[r2SCAN+U] orthorhombic perovskite scandium chromite: maximum phonon frequency = 756 cm⁻¹, highest Γ-point LO phonon wavenumber = 756 cm⁻¹, average phonon frequency = 395 cm⁻¹, Θ_D from the first moment of the phonon DOS = 758 K, width of the largest phonon bandgap = 28 cm⁻¹, zero-point vibrational energy (ZPVE) = 73.4 meV/atom
[r²SCAN] Rh2O3 [R-3c]: maximum phonon frequency = 642 cm⁻¹, highest Γ-point LO phonon wavenumber = 642 cm⁻¹, average phonon frequency = 413 cm⁻¹, Θ_D from the first moment of the phonon DOS = 792 K, width of the largest phonon bandgap = 96 cm⁻¹, zero-point vibrational energy (ZPVE) = 76.8 meV/atom
[r²SCAN] LaYGa2O6 [Pmc21]: maximum phonon frequency = 695 cm⁻¹, average phonon frequency = 328 cm⁻¹, Θ_D from the first moment of the phonon DOS = 630 K, width of the largest phonon bandgap = 0 cm⁻¹, zero-point vibrational energy (ZPVE) = 61.1 meV/atom, gravimetric heat capacity at constant volume (298 K) = 0.428 kJ/(kg K)
[r2SCAN+rVV10] BiMnSe3 [P2_1/m]: maximum phonon frequency = 248 cm⁻¹, average phonon frequency = 119 cm⁻¹, Θ_D from the first moment of the phonon DOS = 228 K, width of the largest phonon bandgap = 32 cm⁻¹, zero-point vibrational energy (ZPVE) = 22.1 meV/atom, gravimetric heat capacity at constant volume (298 K) = 0.241 kJ/(kg K)
[r2SCAN+U] Ba3MnSb2O9 [C2/c]: maximum phonon frequency = 738 cm⁻¹, average phonon frequency = 295 cm⁻¹, Θ_D from the first moment of the phonon DOS = 567 K, width of the largest phonon bandgap = 22 cm⁻¹, zero-point vibrational energy (ZPVE) = 55.0 meV/atom, gravimetric heat capacity at constant volume (298 K) = 0.358 kJ/(kg K)
[r²SCAN] beryllium sulfide [P6_3mc]: maximum phonon frequency = 673 cm⁻¹, highest Γ-point LO phonon wavenumber = 673 cm⁻¹, average phonon frequency = 405 cm⁻¹, Θ_D from the first moment of the phonon DOS = 778 K, width of the largest phonon bandgap = 125 cm⁻¹, zero-point vibrational energy (ZPVE) = 75.4 meV/atom
[r²SCAN] ordered Cd0.5Zn0.5O [Pna2_1]: maximum phonon frequency = 542 cm⁻¹, highest Γ-point LO phonon wavenumber = 538 cm⁻¹, average phonon frequency = 285 cm⁻¹, Θ_D from the first moment of the phonon DOS = 547 K, width of the largest phonon bandgap = 103 cm⁻¹, zero-point vibrational energy (ZPVE) = 53.0 meV/atom
[r²SCAN] Ba3Hf2ZrO9 [P-3m1]: maximum phonon frequency = 810 cm⁻¹, average phonon frequency = 280 cm⁻¹, Θ_D from the first moment of the phonon DOS = 538 K, width of the largest phonon bandgap = 115 cm⁻¹, zero-point vibrational energy (ZPVE) = 52.1 meV/atom, gravimetric heat capacity at constant volume (298 K) = 0.311 kJ/(kg K)
[r2SCAN+rVV10] ordered Mg0.2Cd0.8S [R3m]: maximum phonon frequency = 394 cm⁻¹, highest Γ-point LO phonon wavenumber = 394 cm⁻¹, average phonon frequency = 190 cm⁻¹, Θ_D from the first moment of the phonon DOS = 364 K, width of the largest phonon bandgap = 0 cm⁻¹, zero-point vibrational energy (ZPVE) = 35.3 meV/atom
[r²SCAN] Ca2MgBiN [P4/mmm] (remark: may be too low, without LO-TO splitting): maximum phonon frequency = 461 cm⁻¹
[r²SCAN] C14 Laves phase NbCo2: maximum phonon frequency = 336 cm⁻¹, average phonon frequency = 176 cm⁻¹, Θ_D from the first moment of the phonon DOS = 338 K, width of the largest phonon bandgap = 0 cm⁻¹, zero-point vibrational energy (ZPVE) = 32.8 meV/atom, gravimetric heat capacity at constant volume (298 K) = 0.332 kJ/(kg K) [measured: NbCo2 (MgCu2 type, Fd-3m): Debye temperature = 495 K (calorimetric, extrapolated to 0 K)]
[r²SCAN] krieselite (Al2GeO4F2): maximum phonon frequency = 916 cm⁻¹, highest Γ-point LO phonon wavenumber = 916 cm⁻¹, average phonon frequency = 453 cm⁻¹, Θ_D from the first moment of the phonon DOS = 869 K, width of the largest phonon bandgap = 30 cm⁻¹, zero-point vibrational energy (ZPVE) = 84.2 meV/atom
[r2SCAN+U] NiInF6 [P-1]: maximum phonon frequency = 656 cm⁻¹, highest Γ-point LO phonon wavenumber = 652 cm⁻¹, average phonon frequency = 294 cm⁻¹, Θ_D from the first moment of the phonon DOS = 564 K, width of the largest phonon bandgap = 38 cm⁻¹, zero-point vibrational energy (ZPVE) = 54.7 meV/atom
[r²SCAN] GaSnAsO6 [P-31c]: maximum phonon frequency = 768 cm⁻¹, highest Γ-point LO phonon wavenumber = 760 cm⁻¹, average phonon frequency = 424 cm⁻¹, Θ_D from the first moment of the phonon DOS = 813 K, width of the largest phonon bandgap = 9 cm⁻¹, zero-point vibrational energy (ZPVE) = 78.8 meV/atom